Simulation summary

[DFT-r2SCAN] tetragonal NbRh2Ta5 [P-4m2]: stiffness coefficient c11 = 467 GPa, stiffness coefficient c12 = 115 GPa, stiffness coefficient c13 = 120 GPa, stiffness coefficient c33 = 463 GPa, stiffness coefficient c44 = 86.4 GPa, stiffness coefficient c66 = 84.9 GPa
[r²SCAN+U] MgFeGa4O8 [Cm]: stiffness coefficient c46 = 23.4 GPa
[r²SCAN+U] CuCrAsO6 [P42nm]: stiffness coefficient c11 = 279 GPa, stiffness coefficient c12 = 197 GPa, stiffness coefficient c13 = 159 GPa, stiffness coefficient c33 = 471 GPa, stiffness coefficient c44 = 64.9 GPa, stiffness coefficient c66 = 218 GPa
[DFT-r2SCAN] monoclinic AgGa2Sc8 [C2/m]: stiffness coefficient c11 = 86.7 GPa, stiffness coefficient c12 = 51.0 GPa, stiffness coefficient c13 = 46.3 GPa, stiffness coefficient c22 = 114 GPa, stiffness coefficient c23 = 59.4 GPa, stiffness coefficient c33 = 88.8 GPa
[r²SCAN+U] trigonal BaCr2MnO8 [P-3m1]: stiffness coefficient c11 = 108 GPa, stiffness coefficient c12 = 54.9 GPa, stiffness coefficient c13 = 40.0 GPa, stiffness coefficient c33 = 82.0 GPa, stiffness coefficient c44 = 24.6 GPa, stiffness coefficient c14 = 10.0 GPa
[DFT-r2SCAN] orthorhombic AlAuSc [Pnma]: stiffness coefficient c11 = 148 GPa, stiffness coefficient c12 = 85.5 GPa, stiffness coefficient c13 = 73.0 GPa, stiffness coefficient c22 = 188 GPa, stiffness coefficient c23 = 101 GPa, stiffness coefficient c33 = 195 GPa
[r²SCAN+rVV10] triclinic Cl10NbP [P-1]: stiffness coefficient c44 = 8.8 GPa, stiffness coefficient c55 = 7.3 GPa, stiffness coefficient c66 = 5.7 GPa, stiffness coefficient c14 = -0.4 GPa, stiffness coefficient c15 = -0.6 GPa, stiffness coefficient c16 = 0.6 GPa
[DFT-r2SCAN] monoclinic Au2NbPd2 [C2/m]: stiffness coefficient c46 = -0.8 GPa
[DFT-r2SCAN] orthorhombic AgAuGa2Sr [Imm2]: stiffness coefficient c11 = 99.3 GPa, stiffness coefficient c12 = 34.9 GPa, stiffness coefficient c13 = 62.8 GPa, stiffness coefficient c22 = 112 GPa, stiffness coefficient c23 = 61.3 GPa, stiffness coefficient c33 = 94.1 GPa
[r²SCAN+U] Bi25FeO39 [P1]: stiffness coefficient c44 = 31.4 GPa, stiffness coefficient c55 = 38.8 GPa, stiffness coefficient c66 = 38.6 GPa, stiffness coefficient c14 = 2.4 GPa, stiffness coefficient c15 = 1.7 GPa, stiffness coefficient c16 = 0.3 GPa
[DFT-r2SCAN] monoclinic Hf2Ni7 [C2/m]: stiffness coefficient c46 = 14.7 GPa
[DFT-r2SCAN] monoclinic Ga2Mg8Rh [C2/m]: stiffness coefficient c44 = 42.9 GPa, stiffness coefficient c55 = 21.5 GPa, stiffness coefficient c66 = 26.4 GPa, stiffness coefficient c15 = -8.2 GPa, stiffness coefficient c25 = -1.4 GPa, stiffness coefficient c35 = 11.0 GPa
[DFT-r2SCAN] Sc5O2 [C2/c]: stiffness coefficient c11 = 188 GPa, stiffness coefficient c12 = 63.7 GPa, stiffness coefficient c13 = 52.4 GPa, stiffness coefficient c22 = 176 GPa, stiffness coefficient c23 = 67.7 GPa, stiffness coefficient c33 = 188 GPa
[r²SCAN+U] orthorhombic FeMg14O16Sr [Pmmm]: stiffness coefficient c11 = 271 GPa, stiffness coefficient c12 = 91.2 GPa, stiffness coefficient c13 = 84.3 GPa, stiffness coefficient c22 = 299 GPa, stiffness coefficient c23 = 96.7 GPa, stiffness coefficient c33 = 285 GPa
[DFT-r2SCAN] monoclinic AgCu7 [C2/m]: stiffness coefficient c46 = 11.6 GPa
[r²SCAN+U] BaCoTeO6 [C2]: stiffness coefficient c11 = 217 GPa, stiffness coefficient c12 = 91.9 GPa, stiffness coefficient c13 = 57.5 GPa, stiffness coefficient c22 = 211 GPa, stiffness coefficient c23 = 56.3 GPa, stiffness coefficient c33 = 133 GPa